DFT results

| compound | method | remark | total thermal conductivity κ at 300 K [W/m·K] | κe at 300 K [W/m·K] | κph at 300 K [W/m·K] |
|---|---|---|---|---|---|
| non-crystalline molybdenum-silicon (60 at.% Mo and 40 at.% Si) | DFT-r2SCAN | a learned potential made the glass; this method failed its lab check | 4.97 | 4.30 | 0.67 |
| amorphous niobium-germanium (70 at.% Nb and 30 at.% Ge) | DFT-r2SCAN | a learned potential made the glass; this method failed its lab check | 4.92 | 4.23 | 0.69 |